Simulation summary

Q: What does r2SCAN, harmonic give for LuHf2ZrN5 (Cmcm)?
A: The edge wavenumber ratio ν_high/ν_low for the first gap in the r2SCAN lattice vibration spectrum (1 in the absence of a gap) is 1, the phonon zero-point energy computed with the r2SCAN functional is 65.1 meV atom⁻¹ and the phonon entropy at 298 K calculated with r2SCAN is 185.4 J/(mol K).

Task: estimate the r2SCAN, harmonic result for Ag2BeSiS4 (I-4).
Answer: edge wavenumber ratio ν_high/ν_low for the first gap in the r2SCAN lattice vibration spectrum (1 in the absence of a gap) 1.08, phonon zero-point energy computed with the r2SCAN functional 48.0 meV atom⁻¹ and phonon entropy at 298 K calculated with r2SCAN 232.0 J/(mol K)